Simulation summary

* Zn2Ge3O8 (P4332): perturbation theory (r²SCAN) ε_∞ used in AMSET 3.7
* In6TeO12 (R-3): perturbation theory (r²SCAN) ε_∞ used in AMSET 4.3